Computed values

| formula | symmetry | functional | result |
|---|---|---|---|
| Mg2AuCu | P4/mmm | r²SCAN+rVV10 | unit cell volume 64.71 Å³; number of atoms in the cell 4 |
| NaV2F6 | P312 | PBE+U | volume of the conventional unit cell 125.4 Å³; number of formula units Z 1 |
| YSc5Al2 | Amm2 | PBE | cell volume V (Z = 2) 362.9 Å³; volume per atom 22.68 Å³ |
| orthorhombic BiCaO2I | Cmcm, orthorhombic | HSE06 | cell volume V (Z = 4) 435.4 Å³ |
| KTi3Mo10S26 | P63/m | r2SCAN | volume of the unit cell 1936 Å³; number of formula units Z 2; volume per atom 24.20 Å³ |
| orthorhombic SnZnN2 | Pna21, orthorhombic | r2SCAN | unit cell volume (Z = 4) 215.5 Å³; volume per atom 13.47 Å³ |
| triclinic Mn4Cu7SrGe4PSe15 | P1, triclinic | r2SCAN | unit cell volume 738.9 Å³; number of atoms in the cell 32 |
| tetragonal CrAgLiO4 | I-4, tetragonal | MACE-MPA-0 (machine-learned potential) | volume of the unit cell (Z = 2) 218.5 Å³; volume per atom 15.61 Å³ |